Calculated properties

| compound | symmetry | theory | result |
|---|---|---|---|
| Cs3MnZr7Cl20 (cesium manganese zirconium chloride) | R-3c | r2SCAN+rVV10 | ΔEf -2.14 eV per atom |
| Sr3MgPdO6 (strontium magnesium palladium oxide) | R-3c | DFT (r2SCAN) | mean Sr on-site force constant 128 N/m; mean Mg on-site force constant 137 N/m; mean Pd on-site force constant 634 N/m; mean O on-site force constant 166 N/m |